When tantalum triselenide (P2₁/m) (300 K) is calculated with r2SCAN+rVV10, the frequency at which the normalised accumulated lattice thermal conductivity reaches 50% is 31 cm⁻¹ and the frequency at which the normalised accumulated lattice thermal conductivity reaches 90% is 107 cm⁻¹.
We ran r²SCAN on YNiGa₃ (Pnma) and found that its bare conduction-electron plasma energy E_p is 3.69 eV, its minimum unscreened ħω_p over polarizations is 2.29 eV, its energy of the lowest plasmon mode is 14.51 eV, its solar absorptance α_s (opaque) is 43 %, its T_vis of a 10 nm film is 22 % and its width of the hyperbolic region is 0.00 eV.
We ran r2SCAN+rVV10 on orthorhombic Ag₃Sn(100)/cubic Ca(111) and found that its work of separation (WoS) is 1.69 J/m², its minimum atom–atom distance between film and substrate is 2.92 Å and its Φ(Ag₃Sn) − Φ(Ca) is 1.43 eV.
We ran PBEsol on Sbᵢ⁰ in Al₆As₅Sb (Pmm2) (48-atom supercell, referenced to the pure elements) and found that its ΔE_f is 3.57 eV.
When the Tb₀.₈B₀.₂O₁.₅/4H-SiC interface is calculated with r2SCAN with hybrid band edges (remark: a learned potential made the glass; 4f levels left out), the hole barrier height is 2.323 eV.
When Sr₂Cu₅Al₅ (Pmmm) is calculated with r²SCAN, the lightness (L*) is 81, the CIELAB a* is 0.00, the b* (CIELAB color) is 1 and the CIELAB chroma C* is 1.
When the (101̄0) facet of WTe₃O₉ (P31c) is calculated with r2SCAN+rVV10, the surface ionization energy is 6.79 eV.
When C₁₀H₁₃NO₄ (P1̄) is calculated with r2SCAN+rVV10 shifted to the HSE06 gap, the E_onset (direct absorption, α = 1/μm) is 3.86 eV, the computed absorption onset relative to the band gap is 0.20 eV, the E_onset (direct absorption, α = 10/μm) is 4.74 eV, the 589 nm absorption coefficient due to k-conserving transitions is 0.00 per μm and the maximum theoretical PV efficiency for a 0.5-micrometer-thick absorber (direct absorption only) is 0.2 %.
When NbPd (Pmma) (in the VPd lattice) is calculated with HISS, the N(E) within ~0.2 eV of E_F is 0.544 states/eV per atom and the ⟨v_F⟩ is 5.613 10⁵ m/s.
When Er2UO6 (Immm) is calculated with r²SCAN (remark: 4f levels left out), the E_above_hull is 0.0 meV/atom and the ρ_calc is 10.14 g/cm³.
We ran r²SCAN on La3RuPt2 (P4/mmm) and found that its DOS at the Fermi level is 0.45 per eV per atom.
We ran HISS on KErS₂ (P6₃/mmc) and found that its computed bandgap is 3.67 eV.
When Ba6RhBi2 (P21/c) is calculated with r2SCAN+rVV10, the atomic volume is 44.6 Å³ per atom.
We ran r2SCAN+U on a random alloy of Bi2Fe3AlO9 (Pbam) and found that its site-averaged size of the atomic-sphere spin moment on iron is 3.83 Bohr magnetons and its site-averaged size of the atomic-sphere spin moment on oxygen is 0.08 Bohr magnetons.
When ThHg₂Cd (Fm3̄m) is calculated with r²SCAN, the avg. Bader charge (Th) is 1.78 e, the avg. Bader charge (Hg) is -0.91 e and the avg. Bader charge (Cd) is 0.04 e.
When TlPbCuSiO₄ (Pc) is calculated with r2SCAN+U, the atomic volume is 16.5 Å³ per atom.
We ran r²SCAN on Hf5Co4Zn (P4/mmm) and found that its maximum integrated spin magnetization within an atomic sphere is 1.49 Bohr magnetons.
We ran r2SCAN+rVV10 with HSE06 band edges on As_Se in AgInP₂Se₆ (P3̄1c) (in the growth regime where the defect forms most readily) and found that its formation energy in the +1 charge state with the Fermi level at the valence band maximum is 1.04 eV, its formation energy in the 0 charge state with the Fermi level at the valence band maximum is 0.91 eV, its formation energy in the -1 charge state with the Fermi level at the valence band maximum is 1.78 eV and its formation energy in the -3 charge state with the Fermi level at the valence band maximum is 5.66 eV.
When the 121Sb Mössbauer spectrum of SbNS₂Cl₈ (P2₁/c) is calculated with r2SCAN+rVV10, the isomeric shift of Sb referred to InSb is 4.71 mm/s, the Sb quadrupole interaction eQV_zz is 0.21 mm/s, the V_zz(Sb) is -0.48 ×10²¹ V/m² and the electric field gradient asymmetry η at the antimony nucleus is 0.77.
We ran r2SCAN+rVV10 on CeCBr (C2/m) and found that its average Bader volume of Ce is 19.8 Å³, its average Bader volume of C is 13.8 Å³ and its average Bader volume of Br is 37.0 Å³.
When AuSnSb (P3m1) is calculated with HSE06, the lowest ω_opt(Γ) (< 0 if imaginary) is 84.40 cm⁻¹.
When interstitial O in beta-HfMo2O8 (C2/c) is calculated with r2SCAN with HSE06 band edges, the ZPL of the conduction-band-to-defect transition (initial charge state +2) is 2.43 eV, the relaxation energy for electron capture in charge state +2 is 1.20 eV, the mean phonon energy E_ph for capture of an electron by the +2 charge state is 43 meV, the vertical emission energy for radiative electron capture by the +2 state is 1.23 eV and the emission linewidth at 300 K for electron capture by the +2 charge state is 0.65 eV.
We ran HSE06 on lanthanum yttrium oxide (Imma) and found that its computed bandgap is 5.21 eV.
When Lu₅Si₃O (I4/mcm) is calculated with r²SCAN (remark: metallic, and in good metals electrons carry most of the heat), the bulk modulus divided by modulus of rigidity is 1.48, the speed of longitudinal sound waves is 4.17 km/s, the transverse elastic wave velocity v_t is 2.49 km/s, the Debye velocity is 2.76 km/s, the Debye temperature (Θ_D) is 301 K and the minimum lattice thermal conductivity κ_min is 0.68 W/mK.
When BaCaMg (I4/mmm) is calculated with r²SCAN, the incompressibility is 16 GPa.
When a sheet of TiS2I2 (P-1) (1 layer) is calculated with rVV10, the energy of cleavage is 0.30 J/m².
We ran r2SCAN+rVV10 on KOsCl₂F₆ (Pmmn) and found that its magnetic moment per atom is 0.00 μB/atom.
We ran r²SCAN on Ge₂B₂O₅ (P1) (300 K) and found that its κ_L,a is 2.4 W/mK, its phonon thermal conductivity along b is 1.9 W/mK and its lattice part of the thermal conductivity along c is 3.8 W/mK.
We ran PET-OMAD-S (machine-learned potential) on Zr₂CoNi (Amm2) (uniaxial [001] strain of -3%) and found that its atomic volume is 15.8 Å³ per atom.
We ran r²SCAN on HfZr₂C₃ (P3̄m1) and found that its lightness (L*) is 72, its CIELAB a* is 1, its b* (CIELAB color) is 4 and its CIELAB chroma C* is 5.
When Ta₄Ge₂C (Pbam) is calculated with r²SCAN, the imaginary part of the dielectric constant due to interband transitions at 0.5 eV is 42, the imaginary part of the dielectric constant due to interband transitions at 0.75 eV is 32, the imaginary part of the dielectric constant due to interband transitions at 1 eV is 28, the imaginary part of the dielectric constant due to interband transitions at 1.25 eV is 26, the imaginary part of the dielectric constant due to interband transitions at 1.5 eV is 23 and the imaginary part of the dielectric constant due to interband transitions at 2 eV is 21.
When Ba(C₂H₂O₄)(C₂O₄)·2H₂O (C2/c) is calculated with r2SCAN+rVV10, the avg. Bader charge (Ba) is 1.73 e, the avg. Bader charge (H) is 0.63 e, the avg. Bader charge (C) is 1.75 e and the avg. Bader charge (O) is -1.25 e.